r2SCAN+U gives FeNi2BiO6 [R3] (at 600 K) a lattice thermal conductivity (kL) of 4.5 W/(m·K), an isotopically pure lattice thermal conductivity of 4.5 W/(m·K), a lattice thermal conductivity at a grain size of 100 nm of 3.0 W/(m·K), a thermal diffusivity of the lattice of 1.3 mm²/s, a volumetric heat capacity at constant volume of 3.54 MJ/(m³ K) and an anharmonic linewidth/frequency (heat-capacity-weighted, %) of 3.5. PET-OMAD-S (machine-learned potential) predicts that ZnHg3SeTe3 [R3m] has a C44 of 12.02 GPa, a Poisson's ratio (Hill) of 0.362, a longitudinal wave velocity of the polycrystalline aggregate of 2.901 km s⁻¹, a shear sound speed (polycrystalline) of 1.350 km s⁻¹ and a Debye temperature derived from elastic moduli of 143.4 K. r2SCAN predicts that CoGe13Si17P [Pm] has a per-atom electron population of the occupied Si(3p) states of 2.7, a band center ε_3p − EF of occupied Si states of -3.90 eV, a per-atom electron population of the occupied P(3p) states of 3.6 and a band center ε_3p − EF of occupied P states of -3.98 eV. r2SCAN gives Cd3OsSc4 [P4/mmm] a first-neighbor distance r(Sc–Os) of 2.78 Å and a first-neighbor distance r(Sc–Cd) of 3.05 Å.